Computed values

Crystal & Theory & Remark & Vibrational entropy at 300 K [k_B per atom] & Zero-point energy [meV/atom] \\
\hline
amorphous TiZrNbO$_x$ (Ti:Zr:Nb = 38:33:29) & r2SCAN+rVV10 & a learned potential made the glass & 2.18 & 72.2 \\